First-principles data

PBE+D3(BJ) predicts that a sheet of BiSbSeTe2 (No. 12) (1-layer-thick film) has a cleaving energy of 0.45 J/m^2.

PBE+D3(BJ) predicts that a sheet of 2H-WSSe (2-layer slab) has a cleaving energy of 0.64 J/m^2.